DFT results

Calculations on the (110) surface of Co2Pt3Cu (P4/mmm) (7.6 Å film) with PBEsol+DMFT yield a largest screened d-shell local moment in the paramagnetic phase of 1.791 Bohr magnetons and a largest instantaneous d-electron local moment of 1.972 Bohr magnetons.